Computed values

PET-MAD-S 1.6 (machine-learned potential) gives Pb3Ge2Si (Imm2) a lowest zone-centre optic mode frequency (negative when imaginary) of 41.24 cm^-1. DFT (PBEsol) predicts that orthorhombic Ni$_{2}$CuAl$_{3}$ (Cmmm) has a lowest zone-centre optic mode frequency (negative when imaginary) of 79.28 cm^-1. r²SCAN + SOC gives rhombohedral Pd$_{2}$PtAu (R$\bar{3}$m) an orbital magnetic moment of gold with spins along c of 0.003 Bohr magnetons and a local orbital moment on Au for spin quantisation along the a axis of 0.008 Bohr magnetons. DFT (r2SCAN) predicts that monoclinic RbMgSn (C2/m) has an E_above_hull of 29 meV atom⁻¹, a cohesive energy of 2.16 eV atom⁻¹, a crystal density of 3.52 g/cm3 and a ΔE$_{f}$ with SOC of -0.256 eV atom⁻¹. DFT (r2SCAN) predicts that CsTlBeF4 (P21/m) has a formation energy per atom of -2.96 eV atom⁻¹. r²SCAN+rVV10 shifted to the HSE06 gap predicts that triclinic C$_{21}$H$_{14}$N$_{2}$OS (P$\bar{1}$) has a refractive index extrapolated to infinite wavelength of 1.87, a high-frequency dielectric constant ε$_{∞}$ of 3.50, a n(589 nm) of 1.94, a long-wavelength birefringence of 0.216, a refractive-index anisotropy at 589 nm of 0.250 and a ν$_{d}$ of 16. optPBE-vdW gives orthorhombic Fe$_{3}$Se (Cmcm) (remark: doubtful: it relaxed to a cell whose proportions differ from the given one's by over 8%) a formation energy per atom of 0.15 eV atom⁻¹. DFT (r2SCAN) gives tetragonal MgTiRh (P4/nmm) a plasma energy ħω_p along a of 3.7 eV and a c-axis plasma frequency of 2.3 eV. DFT (r2SCAN) gives trigonal ordered Sr$_{0.25}$Ca$_{0.75}$Au (P3m1) a crystal density of 6.761 g/cm3, a mean nearest-neighbor separation of 2.930 angstrom, a lattice parameter a of 4.701 angstrom, a c of 12.78 angstrom and a ⟨d$_{NN}$⟩ (Au site, 3-fold coordination) of 2.803 angstrom. DFT (r2SCAN) predicts that a zirconium substitutional on aluminum next to a sulfur substitutional on nitrogen (Zr$_\text{Al}$–S$_\text{N}$) in wurtzite AlN (P6$_{3}$mc) has a binding energy of the complex (> 0 is attractive) for (S$_\text{N}$–Zr$_\text{Al}$)$^{••}$ formed from S$_\text{N}^{•}$ + Zr$_\text{Al}^{•}$ of -0.76 eV, a binding energy of the complex (> 0 is attractive) for (S$_\text{N}$–Zr$_\text{Al}$)$^{•}$ formed from S$_\text{N}^{•}$ + Zr$_\text{Al}^{×}$ of 0.38 eV, a binding energy of the complex (> 0 is attractive) for (S$_\text{N}$–Zr$_\text{Al}$)$^{×}$ formed from S$_\text{N}^{•}$ + Zr$_\text{Al}$′ of 1.23 eV and a binding energy of the complex (> 0 is attractive) for (S$_\text{N}$–Zr$_\text{Al}$)′ formed from S$_\text{N}^{×}$ + Zr$_\text{Al}$′ of 0.94 eV. DFT (r2SCAN) predicts that a Cd$_{3}$Mo/HfO$_{2}$ gate stack (remark: a learned potential made the glass) has a vacuum work function of the electrode cleaved from the insulator of 3.87 eV and an unrelaxed W$_{sep}$ of 0.763 J/m². DFT (r2SCAN) gives monoclinic ordered Hf$_{1.5}$Zr$_{0.5}$ZnN (Cm) a DOS within ~0.4 eV of E$_{F}$ of 0.380 states/eV per atom, a Γ-point frequency of the computational cell's topmost phonon branch of 547.6 cm^-1 and a ΔH$_{mix}$ relative to Hf$_{2}$ZnN (R$\bar{3}$m) and Zr$_{2}$ZnN (R$\bar{3}$m) of -4.465 meV atom⁻¹.